First-principles data

At the r2SCAN level, Al2Mo2Ti (P4/mbm, No. 127) shows a cell volume (Z = 2) of 154.6 Å³. According to BEEF-vdW, ScTiFe4 (F-43m) (remark: doubtful) has a cell volume of 328.7 Å³ and a number of formula units Z of 4. At the r2SCAN level, AuBiO2 (C2/m, No. 12) shows a cell volume (Z = 4) of 290.2 Å³. According to r2SCAN, FeGe3Mn3 (P2, No. 3) has a cell volume (Z = 11) of 1084 Å³.